| Compound | Space group | Functional | Incompressibility [GPa] |
|---|---|---|---|
| Ta48Ge15Sb | P1 | GGA-PBEsol | 213 |
| SrAg2SnS4 | I222 | r²SCAN | 42 |
| Cu5Pd4Ge | P-1 | r²SCAN | 169 |
| Ca3BeN2O | P4/mmm | MACE-MPA-0 (machine-learned potential) | 95 |
| BaZn2(BO3)2 | P212121 | r²SCAN | 77 |
| GaInZnZr | Pmmm | r²SCAN | 102 |
| AlFeZr | Imma | r²SCAN | 119 |
| PdP2 | C2/c | r²SCAN | 121 |
| Au4Pd2Y | I4/mmm | r²SCAN | 142 |
| Y2PtGe | Amm2 | r²SCAN | 98 |
| beta-BiKSe2 | - | r2SCAN+rVV10 | 38 |
| Ag2Ba2Te3 | C2/m | r2SCAN+rVV10 | 38 |